{"compound": "cubic Laves phase CaIr2", "method": "DFT-r2SCAN", "E_above_hull [meV atom⁻¹]": 21, "cohesive energy [eV atom⁻¹]": 5.97, "density of states at the Fermi level [per eV per atom]": 0.61, "bare electronic specific heat coefficient γ [mJ/(mol K²)]": 4.32, "density ρ [g/cm³]": 13.21, "ΔH_f (incl. SOC) [eV atom⁻¹]": -0.534}
{"compound": "Li2La2Si3", "space_group": "Cmcm", "method": "DFT-r2SCAN", "E_above_hull [meV atom⁻¹]": 0.0, "cohesive energy [eV atom⁻¹]": 4.26, "density of states at the Fermi level [per eV per atom]": 0.14, "bare electronic specific heat coefficient γ [mJ/(mol K²)]": 2.24, "density ρ [g/cm³]": 4.23}